S substituting for Si at the NiSi(001)/Si(001) interface (0.56 x 10^14 cm^-2) was studied in r²SCAN (remark: a nearly equal site gives another shift; the contact is strongly strained; the reference site may not be converged; an idealized interface; this method failed its lab check), where its segregation energy (from the interior of Si) equals -2.05 eV and its segregation energy (from the interior of NiSi) equals -1.76 eV.